[DFT (r2SCAN)] Pt5InTe (platinum indium telluride) in P4/mmm, no. 123: energy above the convex hull = 73 meV per atom, cohesive energy E_c = 5.01 eV atom⁻¹, electronic density of states at the Fermi level N(E_F) = 0.44 per eV per atom, bare electronic specific heat coefficient γ = 7.21 mJ/(mol K²), ρ_calc = 16.29 g/cm³, spin-orbit-corrected formation energy per atom = -0.232 eV atom⁻¹